Computed values

formula, symmetry, method, remark, result
GdScS3, Pnma, r2SCAN0, in its own antiferromagnetic order, total magnetic moment per formula unit 0.00 μB
Cu2HgO2, P43212, r²SCAN, -, total moment μ_tot 0.00 μB per formula unit
Zn3Cr3O8, R-3m, HSE, -, magnetic moment per formula unit 8.00 μB
Heusler Pd2HfIn, -, GGA-PBE, -, magnetic moment 0.00 μB/formula unit
defect chalcopyrite CdAl2Te4, -, GGA-PBEsol, -, magnetic moment 0.00 μB/formula unit
TlCrSnBr6, P312, r2SCAN+U+rVV10, -, magnetic moment 0.00 μB/formula unit
MgMnCoPt, F-43m, DFT-LDA, another spin order may be lower, total magnetic moment 4.09 μB per formula unit
Au2HfCl4F2, Fmmm, r2SCAN+rVV10, -, net magnetic moment 0.00 μB per formula unit